We ran TM on NaCuSe (Cmme, orthorhombic) and found that its unit cell volume (12 atoms) is 282.1 Å³.
We ran SevenNet-l3i5 (machine-learned potential) on TiNbO4 (I-4m2) and found that its unit cell volume (12 atoms) is 152.5 Å³ and its volume per atom is 12.71 Å³.
When Pt3CuGe6 (R-3m, rhombohedral) is calculated with r²SCAN, the unit cell volume (hexagonal axes, Z = 3) is 526.0 Å³.
We ran HSE06 on Ca2Cu3Si (R-3m, rhombohedral) and found that its unit cell volume (hexagonal axes, 18 atoms) is 319.1 Å³.
We ran PBEsol on PbZnO2 (P3121, trigonal) and found that its unit cell volume (Z = 3) is 185.7 Å³.
When BaPd2Ga2 (I4/mmm, tetragonal) is calculated with r²SCAN, the unit cell volume (Z = 2) is 216.7 Å³.
We ran PBEsol on Y2Zr2S7 (Fd-3m, cubic) and found that its unit cell volume (Z = 8) is 2004 Å³.
We ran r²SCAN on Sr3Y2P4 (Pmc21, orthorhombic) and found that its unit cell volume (72 atoms) is 1947 Å³.
We ran r²SCAN on Sr2Au3Si (Pmm2, orthorhombic) and found that its unit cell volume (6 atoms) is 149.0 Å³ and its volume per atom is 24.83 Å³.
When MoSBr (F-43m, cubic) is calculated with SevenNet-l3i5 (machine-learned potential), the unit cell volume is 1030 Å³ and the number of atoms in the cell is 48.
We ran r²SCAN+rVV10 on CuGa2Te4 (I-42m, tetragonal) and found that its unit cell volume (Z = 2) is 402.1 Å³ and its volume per atom is 28.72 Å³.
When KNbS2 (P63/mmc, hexagonal) is calculated with r²SCAN, the unit cell volume (8 atoms) is 161.6 Å³.
We ran r²SCAN+rVV10 on NiZnAsBr (Pm) and found that its unit cell volume is 1579 Å³, its number of atoms in the cell is 80 and its volume per atom is 19.74 Å³.
When Ca2BiSb2 (Immm, orthorhombic) is calculated with PBEsol+D3(BJ), the unit cell volume is 279.3 Å³ and the number of atoms in the cell is 10.
When MnCrB2 (Amm2, orthorhombic) is calculated with HISS, the unit cell volume (Z = 2) is 70.31 Å³ and the volume per atom is 8.789 Å³.
When PdAl3 (P21/m, monoclinic) is calculated with LDA, the unit cell volume is 121.5 Å³, the number of formula units Z is 2 and the volume per atom is 15.18 Å³.